Formula; Symmetry; Case; Method; Remark; Result
hexagonal BaCoO3; -; -; r2SCAN+U; "In frozen waves, with the same functional and other k-points, the mode nearest to the one at 206 cm⁻¹ lies at 169, so that frequency is doubtful; In frozen waves, with the same functional and other k-points, the mode nearest to the one at 292 cm⁻¹ lies at 310, so that frequency is doubtful"; bulk modulus 95 GPa
Au3 O4; P21/c; -; r2SCAN; -; "ωp 1.90 eV; root-mean-square Fermi velocity 2.28 ×10⁵ m/s; λ × ρ0 33.7 ×10⁻¹⁶ Ω m²; lowest Drude plasma frequency 1.57 eV; maximum plasma energy ħω_p 2.07 eV; product of bulk resistivity and mean free path (ρ0λ) along the optimal axis 29.3 ×10⁻¹⁶ Ω m²"
C2 Ge3 Sn1; P3m1; 2.5 GPa; PET-MAD-S 1.6 (machine-learned potential); -; lowest q = 0 optical phonon frequency ν_opt (minus sign if imaginary) 82.05 cm⁻¹
Ag3Mn2Br8; C2/m; -; r2SCAN+U+rVV10; -; "average net Bader charge per Ag atom 0.57 e; average net Bader charge per Mn atom 1.30 e; average net Bader charge per Br atom -0.54 e"
Hg1 K2 Te2; I4/mmm; -; r2SCAN+D3(BJ); -; "energy at which optical absorption first reaches 10 per micrometre 3.094 eV; reflectance (589 nm) 16.63 %; refractive index at 589 nm 2.377; extinction coefficient at 589 nm 0.026; refractive index at 193 nm 1.841; extinction coefficient at 193 nm 1.509"
Ba1 S4 Tb2; Pnma; interstitial Ba, optimal growth conditions for forming the defect; r2SCAN+rVV10 with HSE06 band edges; further charges may be stable; "formation energy in the +2 charge state with the Fermi level at the valence band maximum -0.12 eV; formation energy in the +1 charge state with the Fermi level at the valence band maximum 2.33 eV; formation energy in the 0 charge state with the Fermi level at the valence band maximum 4.88 eV"
Cs2 F4 Ir1 O2; C2/m; -; r2SCAN; -; "Cs-site Vzz 3.12 ×10²¹ V/m²; Cs quadrupolar asymmetry parameter ηQ 0.12; modulus of the cesium nuclear quadrupole coupling e²Qq/h 0.259 MHz; highest-frequency Cs NQR line 0.055 MHz; O-site Vzz 9.60 ×10²¹ V/m²; O quadrupolar asymmetry parameter ηQ 0.35"
Al2 As5 In3; R3m; uniaxially strained by +3% along [0001]; evGW0@r2SCAN; -; calculated electronic band gap 0.82 eV
Sb2 Se1 Sn2 Te4; Cm; -; LAK; doubtful: it includes the strain energy of another functional's geometry; enthalpy of mixing ΔH_mix from the Cm end members Sn2Sb2Se5 and Sn2Sb2Te5 16.89 meV/atom
Ca5MnS6; C2/m; -; r2SCAN; -; "RMS atomic displacement (Ca, a axis, 298 K) 0.090 Å; root-mean-square displacement of calcium atoms along b at 298 K 0.089 Å; rms vibrational amplitude of calcium in the c direction at 298 K 0.090 Å; RMS atomic displacement (Mn, a axis, 298 K) 0.125 Å; root-mean-square displacement of manganese atoms along b at 298 K 0.127 Å; rms vibrational amplitude of manganese in the c direction at 298 K 0.126 Å"
hexagonal La2O3; -; substitutional Sr on the La site complexed with substitutional Al on the La site; HSE06; the host may rearrange around Al_La–Sr_La(+1); binding energy for (Al_{La}–Sr_{La})[+1] formed from Al_{La}[+1] + Sr_{La}[0] (energy cost of separating the pair) 0.47 eV
Co1 Zr5; P4/mmm; shear strain of +1.5% between the [100] and [001] directions; PET-OMat-S (machine-learned potential); -; "E_strain 0.452 meV/atom; τ_shear 0.465 GPa"